First-principles data

Q: What does r2SCAN+rVV10 give for MoSe<sub>2</sub>(0001) on a trigonal La<sub>2</sub>O<sub>3</sub>(0001) substrate?
A: The work of separation is 0.363 J/m2, the shortest interatomic distance across the interface is 3.16 Å and the interface dipole barrier is 0.0504 eV.

Q: What does r2SCAN+rVV10 give for F-43m ScPdSb(100) on P4/nmm BiOCl(001)?
A: The work of separation is 0.489 J/m2, the shortest interatomic distance across the interface is 2.54 Å and the interface dipole barrier is -0.658 eV.

Q: What does r2SCAN+rVV10 give for AgAlS<sub>2</sub>(110) on a ZnF<sub>2</sub>(110) substrate?
A: The work of separation is 0.848 J/m2, the shortest interatomic distance across the interface is 1.76 Å and the interface dipole barrier is 0.472 eV.

Task: estimate the r2SCAN+rVV10 result for P42/mnm TiO2(110) on I-4 BPO4(100).
Answer: work of separation 0.957 J/m2, shortest interatomic distance across the interface 1.43 Å and interface dipole barrier -1.10 eV

Task: estimate the r2SCAN+rVV10 result for Fd-3m Si(110) on Pbca ZnAs(010).
Answer: work of separation 2.05 J/m2, shortest interatomic distance across the interface 2.31 Å and interface dipole barrier 0.586 eV

Task: estimate the r2SCAN+rVV10 result for TaS<sub>2</sub>(0001) on a Nb<sub>3</sub>Sn(100) substrate.
Answer: work of separation 2.31 J/m2, shortest interatomic distance across the interface 2.32 Å and contact potential difference Φ(film) − Φ(substrate) 2.41 eV

Q: What does r2SCAN+rVV10 give for Ru<sub>5</sub>Si<sub>3</sub>(010) on a Cu(100) substrate, fit 4?
A: The work of separation is 3.39 J/m2, the shortest interatomic distance across the interface is 2.29 Å and the contact potential difference Φ(film) − Φ(substrate) is -0.0157 eV.

Q: What does r2SCAN+rVV10 give for R-3c LaCuO3(01-12) on R-3 CaSnO3(10-14) (remark: this method failed a lab check: work of separation)?
A: The work of separation is 1.44 J/m2.

Task: estimate the r2SCAN+rVV10 result for PtO<sub>2</sub>(110) on a Ca<sub>2</sub>SnO<sub>4</sub>(101) substrate.
Answer: work of separation 1.44 J/m2, shortest interatomic distance across the interface 1.98 Å and interface dipole barrier 1.80 eV

Q: What does r2SCAN+rVV10 give for cubic PbTiO<sub>3</sub>(110) on an Ag<sub>2</sub>GeO<sub>3</sub>(001) substrate?
A: The work of separation is 1.43 J/m2, the shortest interatomic distance across the interface is 2.02 Å and the interface dipole barrier is -1.20 eV.

Task: estimate the r2SCAN+rVV10 result for the interface between Au(001) and CaZrO<sub>3</sub>(001) (remark: this method failed a lab check: a work of adhesion's change between two substrates).
Answer: work of separation 0.88 J/m2, W<sub>ad</sub> (capped at 2γ_metal) 0.88 J/m2 and Young contact angle θ<sub>Y</sub> 112 °

Q: What does r2SCAN+rVV10 give for Cmce Ba5Sb4(001) on P63/mmc BaAgP(10-10)?
A: The work of separation is 0.83 J/m2, the shortest interatomic distance across the interface is 2.75 Å and the interface dipole barrier is -1.66 eV.

Q: What does r2SCAN+rVV10 give for Pt(111) on a Bi<sub>2</sub>Se<sub>3</sub>(0001) substrate (remark: this method failed a lab check: work of separation)?
A: The work of separation is 1.15 J/m2.

Q: What does r2SCAN+rVV10 give for As<sub>2</sub>Te<sub>3</sub>(100) on a NdOBr(001) substrate?
A: The work of separation is 0.20 J/m2, the shortest interatomic distance across the interface is 3.61 Å and the interface dipole barrier is -0.08 eV.

Task: estimate the r2SCAN+rVV10 result for ZnTe(100) on a cubic CdSe(100) substrate, fit 3.
Answer: work of separation 1.69 J/m2, shortest interatomic distance across the interface 2.48 Å and interface dipole potential step -0.14 eV

Q: What does r2SCAN+rVV10 give for BeSiN<sub>2</sub>(100) on a Ta<sub>2</sub>O<sub>5</sub>(100) substrate?
A: The work of separation is 2.56 J/m2, the shortest interatomic distance across the interface is 1.67 Å and the interface dipole barrier is -0.09 eV.

Task: estimate the r2SCAN+rVV10 result for Pnma SrCaGe(001) on P-3m1 ZrS2(0001).
Answer: work of separation 1.08 J/m2, shortest interatomic distance across the interface 2.79 Å and interface dipole barrier -2.84 eV

Task: estimate the r2SCAN+rVV10 result for the MgAl<sub>2</sub>S<sub>4</sub> bilayer (remark: this method failed a lab check: work of separation).
Answer: work of separation 0.240 J/m2

Task: estimate the r2SCAN+rVV10 result for BeO(10-10) on a KF(100) substrate.
Answer: work of separation 0.583 J/m2, shortest interatomic distance across the interface 1.61 Å and interface dipole barrier 2.57 eV

Q: What does r2SCAN+rVV10 give for Al(110) on a Pb<sub>2</sub>O<sub>3</sub>(100) substrate (remark: this method failed a lab check: work of separation)?
A: The work of separation is 2.19 J/m2.

Task: estimate the r2SCAN+rVV10 result for SmRh(110) on a WTe<sub>2</sub>(001) substrate.
Answer: work of separation 1.24 J/m2, shortest interatomic distance across the interface 2.66 Å and contact potential difference Φ(film) − Φ(substrate) -1.30 eV

Task: estimate the r2SCAN+rVV10 result for Li<sub>3</sub>NbO<sub>4</sub>(100) on an orthorhombic BaTiO<sub>3</sub>(100) substrate.
Answer: work of separation 1.92 J/m2, shortest interatomic distance across the interface 1.98 Å and interface dipole barrier -0.538 eV

Q: What does r2SCAN+rVV10 give for NaCl(100) on a Ba<sub>3</sub>P<sub>2</sub>O<sub>8</sub>(0001) substrate?
A: The work of separation is 0.275 J/m2, the shortest interatomic distance across the interface is 2.57 Å and the interface dipole barrier is 1.16 eV.

Task: estimate the r2SCAN+rVV10 result for P-4m2 Si3Ge(112) [diamond structure (110)] on Cmc21 Sr2Nb2O7(010).
Answer: work of separation 1.18 J/m2, shortest interatomic distance across the interface 1.72 Å and interface dipole barrier 1.27 eV

Q: What does r2SCAN+rVV10 give for perovskite CaSnO<sub>3</sub>(001) on a BeTe(110) substrate?
A: The work of separation is 1.75 J/m2, the shortest interatomic distance across the interface is 1.48 Å and the interface dipole barrier is -0.504 eV.

Task: estimate the r2SCAN+rVV10 result for bilayer Ti2PSe2 (remark: this method failed a lab check: work of separation).
Answer: work of separation 0.383 J/m2

Task: estimate the r2SCAN+rVV10 result for Rb<sub>2</sub>PbCl<sub>6</sub>(111) on a CsN<sub>3</sub>(101) substrate.
Answer: work of separation 0.243 J/m2, shortest interatomic distance across the interface 2.92 Å and interface dipole barrier 1.06 eV

Q: What does r2SCAN+rVV10 give for Pt(111) on a TeO<sub>2</sub>(101) substrate (remark: this method failed a lab check: work of separation)?
A: The work of separation is 0.97 J/m2.

Q: What does r2SCAN+rVV10 give for Co<sub>2</sub>FeSi(100) on a FeS<sub>2</sub>(100) substrate (remark: this method failed a lab check: work of separation)?
A: The work of separation is 2.79 J/m2.

Q: What does r2SCAN+rVV10 give for La<sub>2</sub>SiO<sub>5</sub>(010) on a CdZnTe<sub>2</sub>(100) [zincblende (110)] substrate?
A: The work of separation is 0.82 J/m2, the shortest interatomic distance across the interface is 2.24 Å and the interface dipole barrier is -1.88 eV.

Q: What does r2SCAN+rVV10 give for δ-NbN(100) on a hexagonal BN(0001) substrate (remark: this method failed a lab check: work of separation)?
A: The work of separation is 0.493 J/m2.

Task: estimate the r2SCAN+rVV10 result for Pd(111) on a Lu<sub>2</sub>Si<sub>2</sub>O<sub>7</sub>(010) substrate, fit 3 (remark: this method failed a lab check: work of separation).
Answer: work of separation 1.28 J/m2